r²SCAN run on alpha-moly disilicide in I4/mmm, Mn as a dilute alloying solute (remark: it replaces Mo) finished: heat of solution at saturation = 0.64 eV, change of volume = -4.4 Å³ per solute atom, solute moment = 1.3 μB
r²SCAN+U run on MoNb9O25 in C2 finished: rms displacement at 298 K (Nb, a) = 0.070 Å, rms displacement at 298 K (Nb, b) = 0.062 Å, rms displacement at 298 K (Nb, c) = 0.071 Å, rms displacement at 298 K (Mo, a) = 0.063 Å, rms displacement at 298 K (Mo, b) = 0.081 Å, rms displacement at 298 K (Mo, c) = 0.064 Å